Simulation summary

At the r²SCAN level, the 121Sb Mössbauer parameters of Mg$_{2}$GaSbN$_{4}$ [Pmn2$_{1}$] shows an antimony isomer shift referenced to InSb of 4.65 mm/s, a signed quadrupole coupling constant (QCC) of Sb of -1.21 mm/s, an EFG V$_{zz}$ (Sb) of 2.76 ×10²¹ V/m² and an asymmetry parameter η of the Sb EFG tensor of 0.82.

According to HSE06, Li2SrO2 [P-3m1] has a calculated E$_{gap}$ of 5.81 eV.

According to DD-RSH-CAM, interstitial Zn in 3C-SiC [F-43m] (remark: further charges may be stable) has a (+2/+1) CTL above the VBM of 2.29 eV, a (+2/+1) CTL below the CBM of 0.17 eV and a (+1/0) CTL below the CBM of 0.04 eV.

According to r²SCAN, a (100)-oriented surface of G-phase Ta$_{6}$Co$_{16}$Si$_{7}$ (Ta termination above 4 Co) has a WF of 4.46 eV.